formula, symmetry, case, measured, method, remark, result
B3 AlAs, -, +4.5% uniaxial strain along [001], "unstrained AlAs (cubic, F-43m): density 3.76 g/cm³ (300 K)", PBEsol, -, crystallographic density D_x 3.636 g cm⁻³; mean nearest-neighbour distance 2.474 angstrom; minimum distance from As to its nearest neighbors 2.474 angstrom; distance from arsenic to the furthest atom in its first coordination sphere 2.474 angstrom; mean lateral strain ε_lat -1.399 %
La3ScN, Pm-3m, -, -, RPBE, -, density of states within about 0.2 eV of the Fermi energy 1.186 states/eV per atom
NiOsAl2, P4/mmm, -, -, WC, doubtful: it includes the strain energy of another functional's geometry, mixing energy relative to OsAl and NiAl in the Pm-3m structure -46.17 meV atom⁻¹
LiBH4, I-4, -, -, "a learned potential, harmonic, on a structure that the potential relaxed and DFT didn't", -, "frequency of the softest zone-centre optic mode with a machine-learning interatomic potential (negative when imaginary) 89 cm⁻¹; MLIP highest zone-center phonon frequency without the non-analytical correction 2454 cm⁻¹; lowest cell-doubling zone-boundary phonon frequency (MLIP, imaginary modes shown as negative) -165 cm⁻¹; largest imaginary phonon frequency from a machine-learning potential (given as negative, 0 if none) -165 cm⁻¹; upper limit of the phonon spectrum predicted by an ML potential 2483 cm⁻¹"
TiNbO4, I-4m2, -, -, PBE, -, net spin moment 0.1 μB per atom
SeOBrCl, P-1, -, -, r²SCAN+D4, -, net spin moment 0.0 μB per atom
Ba3(BO3)2, C2/c, -, -, PBEsol, -, crystallographic density D_x 5.03 g cm⁻³
Sm7Ag33In8, F-43m, -, -, r2SCAN, -, volume per atom 20 A^3/atom
monoclinic AlNbO4, -, -, -, "r²SCAN, of the electrons alone, at long wavelengths", -, optical index n 1.956; Δn 0.091
Mn2GeRuO6, R3, transition: Curie, -, "PBE+U linear response, mean field", -, mean-field T_C from linear-response exchange parameters 391 K
BN, P-6m2, "sheet, 2 layers", -, LDA, -, cleavage energy 0.2 J/m²
SrGa2O4, Fd-3m, -, -, "a calculation of effective masses (r²SCAN on HSE06's structure, without spin-orbit coupling)", -, effective hole mass m_h* along the direction of smallest mass 3.80 mₑ; hole effective mass in the heaviest direction 3.80 mₑ; vertical energy spacing from the valence band edge to the next band below 0.00 eV; smallest r2SCAN-calculated vertical energy difference between the electron band and the next band near the CB edge 3.45 eV; minimum splitting between the top two valence bands near the VBM 0.00 eV
GeBi3SbTe7, P3m1, -, -, rVV10, -, frequency of the lowest Γ-point optical mode (negative values denote imaginary frequencies) 12.99 cm⁻¹
BeB2O4, Pc, -, -, r2SCAN, -, net spin moment 0.0 μB per atom
Rh3Tl2Pb, P6/mmm, -, -, r2SCAN, -, formation energy per atom -0.1 eV per atom
TlAl2AsO6, P312, -, -, r²SCAN+rVV10, -, crystallographic density D_x 5.21 g cm⁻³; energy relative to competing phases 79 meV atom⁻¹; cohesion energy 5.26 eV per atom
KNO3, P63mc, -, -, r2SCAN, -, net spin moment 0.0 μB per atom
NaInF4, I41/amd, -, -, HSE06, -, calculated lowest direct bandgap 5.96 eV
U5C2PS2, R3m, -, -, r2SCAN, -, crystallographic density D_x 11.13 g cm⁻³; cohesion energy 6.24 eV per atom; DOS at E_F 1.20 per eV per atom
U2Ti3Si4, P21/c, -, -, r2SCAN, -, formation energy per atom -0.7 eV per atom
RbTaO3, Pm-3m, -, -, "a calculation of effective masses (r²SCAN on HSE06's structure, without spin-orbit coupling)", -, average hole effective mass (r2SCAN) 2.09 mₑ; electron effective mass for density of states calculations 1.76 mₑ; lightest principal electron mass 0.46 mₑ; heaviest principal electron mass 0.46 mₑ; interband spacing to the next-higher band at the electron band edge 0.00 eV; hole density-of-states effective mass 7.65 mₑ
rock-salt YAs, -, -, -, PBEsol, doubtful, total EPC strength λ 0.109
Lu2PtCS2, Immm, -, -, "a learned potential, which relaxed it where DFT didn't", -, MLIP-relaxed volume 17.09 A^3/atom; MLIP formation energy of the MLIP-relaxed structure -1.263 eV per atom; ML-potential energy above competing phases at the potential's own optimised structure 394 meV atom⁻¹
Mg2CdZn3, R-3m, -, -, r2SCAN, -, volume per atom 18 A^3/atom